When orthorhombic O$_{4}$SiSn (space group C222$_{1}$) is calculated with SevenNet-l3i5 (machine-learned potential), the unit cell volume is 420.1 Å³ and the number of formula units Z is 4.
We ran r2SCAN+rVV10 on monoclinic F$_{2}$N$_{2}$Sn (space group Cm) and found that its unit cell volume (Z = 2) is 191.0 Å³.
When Ni2Pd2Cu (space group Cmcm) is calculated with DFT-PBEsol, the volume of the unit cell is 247.4 Å³ and the number of formula units Z is 4.
We ran DFT-r2SCAN on cubic NbZn$_{4}$Zr (space group F$\bar{4}$3m) and found that its conventional cell volume (24 atoms) is 375.8 Å³ and its volume per atom is 15.66 Å³.
When orthorhombic B$_{2}$CdO$_{4}$ (space group Cccm) is calculated with DFT-PBEsol, the volume of the unit cell (Z = 4) is 261.9 Å³.
We ran BLYP on AlB2-type ZrB2 (space group P6/mmm) and found that its volume of the unit cell is 31.82 Å³ and its number of atoms in the cell is 3.
We ran DFT-r2SCAN on orthorhombic N$_{9}$OSi$_{5}$Y$_{3}$ (space group Pbcm) and found that its unit-cell volume is 856.6 Å³ and its number of atoms in the cell is 72.
We ran DFT-PBEsol on cubic Mg$_{2}$Sn and found that its volume of the conventional unit cell is 306.4 Å³ and its number of formula units Z is 4.
When chalcopyrite P$_{2}$SnZn (space group I$\bar{4}$2d) is calculated with SevenNet-0 (machine-learned potential), the cell volume V is 372.7 Å³, the number of atoms in the cell is 16 and the volume per atom is 23.30 Å³.
When monoclinic As$_{3}$Ga$_{8}$P$_{5}$ (space group Pm) is calculated with GFN1-xTB (tight binding), the conventional cell volume is 368.1 Å³ and the number of formula units Z is 1.
When LiMgSeI (space group R3m) is calculated with PET-OMat-S (machine-learned potential), the unit-cell volume (hexagonal axes, 12 atoms) is 353.3 Å³.
We ran DFT-PBEsol on HfNiGe (space group Pnma) and found that its unit cell volume is 178.4 Å³, its number of atoms in the cell is 12 and its volume per atom is 14.87 Å³.
We ran PET-OMat-S (machine-learned potential) on trigonal MoN$_{2}$Ti (space group P3m1) and found that its unit cell volume (12 atoms) is 119.3 Å³.
When trigonal O$_{3}$Pm$_{2}$ (space group P$\bar{3}$m1) is calculated with DFT-r2SCAN, the unit cell volume is 75.00 Å³ and the number of atoms in the cell is 5.
We ran SevenNet-l3i5+D3(BJ) (machine-learned potential) on GaAl4As2P3 (space group P1) and found that its cell volume is 211.2 Å³, its number of atoms in the cell is 10 and its volume per atom is 21.12 Å³.
When triclinic Al$_{2}$Ni$_{7}$O$_{10}$ (space group P$\bar{1}$) is calculated with r2SCAN+U, the cell volume V is 175.4 Å³ and the number of formula units Z is 1.
When BaAuZn2Ge (space group I4mm) is calculated with DFT-HSE06, the unit cell volume is 224.0 Å³ and the number of formula units Z is 2.
We ran DFT-r2SCAN on rhombohedral CsPaS$_{4}$Sc$_{2}$ (space group R$\bar{3}$m) and found that its cell volume (hexagonal axes) is 532.6 Å³ and its number of atoms in the cell is 24.
We ran DFT-PBEsol on trigonal Pd$_{2}$Tl$_{3}$ (space group P$\bar{3}$m1) and found that its volume of the conventional unit cell (5 atoms) is 107.6 Å³.
When Y2IrSi (space group Amm2) is calculated with r2SCAN+rVV10, the volume of the conventional unit cell (8 atoms) is 174.5 Å³ and the volume per atom is 21.82 Å³.
We ran AM05 on orthorhombic Au$_{3}$Ho (space group Pmmn) and found that its unit cell volume (Z = 2) is 150.7 Å³.
We ran DFT-PBEsol on monoclinic Cu$_{3}$Pt (space group C2/m) and found that its volume of the conventional unit cell (8 atoms) is 99.21 Å³ and its volume per atom is 12.40 Å³.
We ran DFT-PBE on delta-NbNi$_{3}$ and found that its unit cell volume (8 atoms) is 98.96 Å³.
When orthorhombic AlAsInSb (space group Pmm2) is calculated with DFT-PBEsol, the volume of the unit cell (4 atoms) is 114.0 Å³ and the volume per atom is 28.50 Å³.